First-principles data

crystal	space group	system	functional	remark	result
Ga1 Pt6 Y1	P4/mmm, tetragonal	-	r2SCAN	-	real part of the relative permittivity at 633 nm 7.0; imaginary relative permittivity (2nk) at 633 nm 27
SrMgPt2Sn	I-4m2	-	PET-MAD-S 1.6 (machine-learned potential)	-	cell volume per atom 22.3 Å³/atom
F8 Na1 Re1	P4/nmm, tetragonal	-	r2SCAN shifted to the HSE06 gap	-	static index of refraction (electronic only) 1.72; electronic contribution to the dielectric constant 2.96; 589 nm refractive index 1.76; birefringence Δn at long wavelengths 0.053; birefringence at 589 nm 0.054; Abbe number Vd 25
Be6 Ga1 Ir5	Immm, orthorhombic	-	r2SCAN	-	shear modulus G 121 GPa; Young's modulus 310 GPa
ScCu4P2	R-3m	-	r2SCAN	-	zz component of the Sc electric-field-gradient tensor in its principal axis system 0.02 ×10²¹ V/m²; zz component of the P electric-field-gradient tensor in its principal axis system 1.03 ×10²¹ V/m²; P quadrupolar asymmetry parameter ηQ 0.00
AgMg(110) on MgO(001) (rock salt structure)	-	-	r2SCAN+rVV10 with HSE06 band edges	-	electron barrier height 3.03 eV
Al1 As1 B3 N3	Pm, monoclinic	-	HSE06	-	calculated bandgap 0.00 eV
ScIn3GaN5	R3m	-1.5% biaxial strain in the (0001) plane	HSE06	-	unit cell dimension a 3.391 Å; c-axis length 42.54 Å; crystallographic density Dx 6.222 g/cc; mean distance to the closest neighbouring atom 2.060 Å; shortest In–neighbor distance in the first coordination shell 2.115 Å; longest In–neighbour distance in the first coordination sphere 2.168 Å
Zr2TiPd4As4	Pm	-	HSE06 with spin–orbit coupling	-	300 K thermoelectric power (TEP) without doping -2 μV K⁻¹; 600 K thermoelectric power (TEP) without doping -3 μV K⁻¹; 900 K thermoelectric power (TEP) without doping -2 μV K⁻¹
Ag1 O8 S2 Y1	R-3, rhombohedral	-	r2SCAN shifted to the HSE06 gap	-	direct absorption onset at α = 1 μm⁻¹ 6.24 eV; calculated E_onset − Eg 0.57 eV; direct absorption onset at α = 10 μm⁻¹ 7.64 eV; absorption coefficient at 589 nm from direct transitions 0.00 per μm; ideal PCE at 0.5 μm absorber thickness (direct transitions only) 0.0 %
Ag1 La1 O1 S1	P4/nmm, tetragonal	magnesium substituting for lanthanum (Mg_La), in the growth that favours it most	r2SCAN with HSE06 band edges	The perfect crystal gains by a distortion that a defect or a carrier set off in another calculation, so it is probably unstable at 0 K, and these numbers are for the undistorted form	ΔHf (EF = E_VBM + Eg/2) 1.03 eV
CaY2Ir2	P4/mbm	-	r2SCAN	-	lightness (L*) 76; CIE 1976 a* coordinate 6; colour coordinate b* 1; chroma C* 6
Au3InSn3	R-3	-	r2SCAN	-	ε2^inter(0.5 eV) 129; ε2^inter(0.75 eV) 89; ε2^inter(1 eV) 65; ε2^inter(1.25 eV) 43; ε2^inter(1.5 eV) 34; ε2^inter(2 eV) 21
Br6 Cs2 Ga1 Np1	C2/m, monoclinic	-	r2SCAN+rVV10	-	magnetization M 0.40 μ_B/atom
Au2 Pb5	R-3m, rhombohedral	at 1.5 GPa	r2SCAN+SOC	-	N(E) within ~0.2 eV of EF 0.478 states/eV per atom
rock-salt PbTe	Fm-3m, cubic	conduction-band electrons	r2SCAN with spin–orbit coupling	The undoped crystal's own electrons and holes change the coefficient by 10 μV/K or more up to 10¹⁸ per cm³ at 300 K, up to 10¹⁹ at 600 K and up to 10¹⁹ at 900 K, and the second set's often at heavier doping and lower temperature too. Those values hang on the gap, and on giving electrons and holes the same relaxation time. r2SCAN usually makes a gap too narrow. HSE06 gives these bands a gap of 0.20 eV	(S²σ/τ)_max at room temperature 6.2 ×10¹⁰ W/(m K² s); (S²σ/τ)_max at T = 600 K 27 ×10¹⁰ W/(m K² s); (S²σ/τ)_max at T = 900 K 61 ×10¹⁰ W/(m K² s)